{"compound": "AuAgF6", "space_group": "P312, trigonal", "method": "r²SCAN", "band-gap shift per unit pressure [meV/GPa]": -47.5, "calculated volumetric deformation potential of the energy gap [eV]": 1.66, "calculated slope of the minimum direct gap vs. ln(V/V0) [eV]": 1.69, "bulk modulus under hydrostatic loading [GPa]": 34.9}
{"compound": "HfCu2Bi2O4S2", "space_group": "I4/mmm, tetragonal", "method": "r²SCAN", "band-gap shift per unit pressure [meV/GPa]": 31.2, "calculated volumetric deformation potential of the energy gap [eV]": -3.77, "calculated slope of the minimum direct gap vs. ln(V/V0) [eV]": -6.10, "bulk modulus under hydrostatic loading [GPa]": 121}
{"compound": "CdC2O4·3H2O", "space_group": "P-1", "method": "r²SCAN+rVV10", "band-gap shift per unit pressure [meV/GPa]": -36.3, "calculated volumetric deformation potential of the energy gap [eV]": 1.05, "bulk modulus under hydrostatic loading [GPa]": 28.9}
{"compound": "KHTeOF4", "space_group": "P21, monoclinic", "method": "r²SCAN", "band-gap shift per unit pressure [meV/GPa]": 20.0, "calculated volumetric deformation potential of the energy gap [eV]": -0.40, "calculated slope of the minimum direct gap vs. ln(V/V0) [eV]": 0.04, "bulk modulus under hydrostatic loading [GPa]": 19.8}
{"compound": "Rh2GaBiS6", "space_group": "P21/m, monoclinic", "method": "r²SCAN", "band-gap shift per unit pressure [meV/GPa]": 0.6, "calculated volumetric deformation potential of the energy gap [eV]": -0.03, "calculated slope of the minimum direct gap vs. ln(V/V0) [eV]": -1.95, "bulk modulus under hydrostatic loading [GPa]": 56.1}
{"compound": "CrGe2F6", "space_group": "C2/c", "method": "r²SCAN+U+rVV10", "band-gap shift per unit pressure [meV/GPa]": 26.1, "calculated volumetric deformation potential of the energy gap [eV]": -0.63, "calculated slope of the minimum direct gap vs. ln(V/V0) [eV]": -0.71, "volume scaling exponent of the magnetic moment": 0.02, "bulk modulus under hydrostatic loading [GPa]": 24.3}
{"compound": "BaSm2PtO5", "space_group": "P4/mbm", "method": "r²SCAN", "remark": "4f levels left out", "band-gap shift per unit pressure [meV/GPa]": 5.7, "calculated volumetric deformation potential of the energy gap [eV]": -0.81, "calculated slope of the minimum direct gap vs. ln(V/V0) [eV]": -1.41, "bulk modulus under hydrostatic loading [GPa]": 143}
{"compound": "Li2Mn(SO4)2", "space_group": "P21/c", "method": "r²SCAN+U", "band-gap shift per unit pressure [meV/GPa]": -8.7, "calculated volumetric deformation potential of the energy gap [eV]": 0.41, "calculated slope of the minimum direct gap vs. ln(V/V0) [eV]": -0.04, "volume scaling exponent of the magnetic moment": 0.01, "bulk modulus under hydrostatic loading [GPa]": 47.8}
{"compound": "CuCaP2O7", "space_group": "P-1, triclinic", "method": "r²SCAN", "band-gap shift per unit pressure [meV/GPa]": -24.7, "calculated volumetric deformation potential of the energy gap [eV]": 1.89, "calculated slope of the minimum direct gap vs. ln(V/V0) [eV]": 1.78, "volume scaling exponent of the magnetic moment": -0.01, "bulk modulus under hydrostatic loading [GPa]": 76.7}
{"compound": "RhY2SbO7", "space_group": "Imma, orthorhombic", "method": "r²SCAN", "band-gap shift per unit pressure [meV/GPa]": 18.4, "calculated volumetric deformation potential of the energy gap [eV]": -3.60, "calculated slope of the minimum direct gap vs. ln(V/V0) [eV]": -2.33, "bulk modulus under hydrostatic loading [GPa]": 195}
{"compound": "CaAs2F12", "space_group": "I-42d, tetragonal", "method": "r²SCAN", "band-gap shift per unit pressure [meV/GPa]": 23.7, "calculated volumetric deformation potential of the energy gap [eV]": -0.27, "calculated slope of the minimum direct gap vs. ln(V/V0) [eV]": -0.35, "bulk modulus under hydrostatic loading [GPa]": 11.3}
{"compound": "spinel Co2ZnO4", "method": "r²SCAN+U", "band-gap shift per unit pressure [meV/GPa]": 6.6, "calculated volumetric deformation potential of the energy gap [eV]": -1.52, "calculated slope of the minimum direct gap vs. ln(V/V0) [eV]": -1.43, "bulk modulus under hydrostatic loading [GPa]": 230}
{"compound": "AgAuC4N4", "space_group": "P2/c, monoclinic", "method": "r²SCAN", "band-gap shift per unit pressure [meV/GPa]": -96.7, "calculated volumetric deformation potential of the energy gap [eV]": 1.18, "calculated slope of the minimum direct gap vs. ln(V/V0) [eV]": 1.00, "bulk modulus under hydrostatic loading [GPa]": 12.2}
{"compound": "RbCrS2O8", "space_group": "P-3, trigonal", "method": "r²SCAN+U", "band-gap shift per unit pressure [meV/GPa]": 37.0, "calculated volumetric deformation potential of the energy gap [eV]": -1.06, "calculated slope of the minimum direct gap vs. ln(V/V0) [eV]": -0.99, "volume scaling exponent of the magnetic moment": 0.01, "bulk modulus under hydrostatic loading [GPa]": 28.8}
{"compound": "Mg6NiO8", "space_group": "Fm-3m", "method": "r²SCAN+U", "band-gap shift per unit pressure [meV/GPa]": 1.0, "calculated volumetric deformation potential of the energy gap [eV]": -0.16, "calculated slope of the minimum direct gap vs. ln(V/V0) [eV]": -0.90, "bulk modulus under hydrostatic loading [GPa]": 155}